Simulation summary

We ran r²SCAN+rVV10 on amorphous Ti54Nb40Hf6 oxide (remark: a learned potential made the glass) and found that its density is 4.55 g/cm^3.
We ran r2SCAN on IrCa$_{4}$O$_{6}$ in #167 and found that its interband part of Im ε(ω) at a photon energy of 0.5 eV is 9.9, its interband part of Im ε(ω) at a photon energy of 0.75 eV is 1.9, its interband part of Im ε(ω) at a photon energy of 1 eV is 0.30, its interband part of Im ε(ω) at a photon energy of 1.25 eV is 0.01, its interband part of Im ε(ω) at a photon energy of 1.5 eV is 0.00 and its interband part of Im ε(ω) at a photon energy of 2 eV is 0.00.
When Pd$_{4}$KF$_{12}$ in #204 is calculated with r2SCAN, the largest atomic magnetic moment is 0.71 Bohr magnetons, the magnetic polarization J is 0.00 T, the absolute spin polarisation at the Fermi level is 0.00 % and the E(lowest non-FM order) − E(FM) is -13 meV per magnetic atom.
We ran r2SCAN on Au$_{4}$AgSb in #65 and found that its worst-axis resistivity scaling figure of merit ρ$_{0}$ × λ is 13.9 ×10⁻¹⁶ Ω m².
We ran r²SCAN+rVV10 on the (001) facet of tetragonal BiOCl in #129 and found that its surface formation energy is 0.22 J/m^2.
When C$_{14}$H$_{10}$CoN$_{6}$O$_{4}$ in #9 is calculated with r²SCAN+rVV10, the elastic stiffness C11 is 28.4 GPa, the elastic stiffness C12 is 19.1 GPa, the elastic stiffness C13 is 17.3 GPa, the elastic stiffness C22 is 24.7 GPa, the elastic stiffness C23 is 15.6 GPa and the elastic stiffness C33 is 27.5 GPa.
We ran r²SCAN shifted to the HSE06 gap on Ag$_{8}$SF$_{6}$ in #148 and found that its calculated excess of the optical onset over the energy gap is 0.21 eV, its photon energy at which the direct absorption coefficient reaches 10 μm⁻¹ is 2.77 eV, its direct absorption coefficient at 589 nm is 4.3 per μm and its limiting efficiency of a 0.5-micrometre-thick solar cell based on the direct absorption spectrum is 25.2 %.
We ran HSE06 + spin-orbit coupling on holes in Mg2CdZnSe4 in I-42m and found that its S (300 K, doping 1e+18 cm⁻³) is 545 μV K⁻¹, its S (300 K, doping 1e+19 cm⁻³) is 349 μV K⁻¹, its S (300 K, doping 1e+20 cm⁻³) is 167 μV K⁻¹ and its S (300 K, doping 1e+21 cm⁻³) is 56 μV K⁻¹.
When $\mathrm{Tb_{Ca}}$ in α-CaSiN$_{2}$ (Wyck. 8c, x/a = 0.15, y/b = 0.23, z/c = 0.19) is calculated with r²SCAN with HSE06 band edges (remark: further charges may be stable), the FWHM at 300 K of the luminescence from hole capture by a centre of charge 0 is 0.53 eV.
When Ti3Mo3Ge2Si in P-62m (-2% uniaxial strain along [0001]) is calculated with PET-MAD-S 1.6 (machine-learned potential), the lowest zone-center optical phonon frequency (negative if imaginary) is 131.4 cm^-1.
When AgCs$_{5}$O$_{2}$Se in #123 is calculated with r²SCAN+rVV10, the energy above the convex hull is 19 meV/atom, the energy of cohesion is 2.87 eV per atom and the density is 4.46 g/cm^3.
When As$_{2}$Se$_{3}$ in #62 is calculated with rev-vdW-DF2, the formation energy is -0.10 eV per atom. As measured, As2Se3 (phase not stated) has a formation enthalpy of -102.51 kJ/mol (single crystal, 298.15 K).
We ran r2SCAN on Zn$_{2}$SrAs$_{2}$ in #164 and found that its volume per atom is 22.4 Å³ per atom.
We ran r2SCAN on AgTeO$_{5}$N in #60 and found that its electron occupation of the 5p subshell per tellurium atom is 1.9, its Te 5p-band center vs. VBM (occupied states) is -4.95 eV, its electron occupation of the 2p subshell per oxygen atom is 4.7 and its O 2p-band center vs. VBM (occupied states) is -3.77 eV.
When Np$_{6}$KO$_{18}$ in #1 is calculated with r²SCAN+U, the total spin magnetization with SOC is 0.99 μB per formula unit.
When GaCrTi$_{2}$ in #123 is calculated with r2SCAN, the V$_{zz}$(Ti) is -0.54 ×10²¹ V/m², the η$_{Q}$(Ti) is 0.00, the magnitude of e²qQ/h at the Ti site is 3.25 MHz, the frequency of the uppermost Ti NQR line is 0.696 MHz, the V$_{zz}$(Cr) is 4.73 ×10²¹ V/m² and the η$_{Q}$(Cr) is 0.00.